Cs3K2Al3TiF18 in Cm was studied in DFT (r2SCAN), where its net moment equals 0.00 μB/formula unit.
Within DFT (r2SCAN), Na$_{3}$Y$_{4}$AgSe$_{4}$S$_{4}$ in C2/m is found to have a M$_{tot}$ of 0.00 μB per formula unit.
Within DFT (r2SCAN), Si$_{3}$ON$_{3}$H in Cc is found to have a net magnetic moment of 0.00 μB/formula unit.
RuPd2Co3Si3 in Amm2 was studied in DFT (PBEsol) (remark: another spin order may be lower), where its total magnetization per formula unit equals 2.10 μ_B.
Within hybrid DFT (HSE06), LiBe$_{2}$InTe$_{4}$ in I$\bar{4}$2m is found to have a total magnetic moment per formula unit of 0.00 μB.
Within DFT (r2SCAN), TlPb$_{6}$MnFeSi$_{6}$O$_{21}$ in R$\bar{3}$ is found to have a magnetic moment of 0.00 μB per formula unit.
MnGaGe in I4/mmm was studied in DFT (r2SCAN), where its net magnetic moment equals 3.00 μB/formula unit.
Within DFT (r2SCAN), VAsSiO in Pmma (remark: another spin order may be lower) is found to have a net moment of 2.05 μB/formula unit.
PbZrO$_{4}$ in P2/c was studied in HSEsol, where its magnetic moment equals 0.00 μB/formula unit.
Within DFT (r2SCAN), Zr$_{4}$Co$_{4}$Si$_{7}$ in I4/mmm is found to have a net magnetic moment of 0.00 μB/formula unit.
Within DFT (PBEsol), PtPdCoNi in Imma (remark: another spin order may be lower) is found to have a M$_{tot}$ of 3.39 μB per formula unit.
GdIrAl2 in Cmcm was studied in DFT (r2SCAN), where its magnetic moment equals 7.5 μB/formula unit.
Y$_{4}$HfN$_{5}$ in I4 was studied in DFT (r2SCAN), where its total magnetization per formula unit equals 0.00 μ_B.
Within DFT (r2SCAN), Li$_{3}$Cr$_{2}$NiO$_{6}$ in C2/m (remark: another spin order may be lower) is found to have a M$_{tot}$ of 7.00 μB per formula unit.
Within r2SCAN+rVV10, RbPt$_{2}$Te$_{3}$ in R$\bar{3}$m is found to have a magnetic moment of 0.00 μB/formula unit.
Within r2SCAN+rVV10, MgSb$_{2}$O$_{6}$ in Pbcn is found to have a magnetic moment per formula unit of 0.00 μB.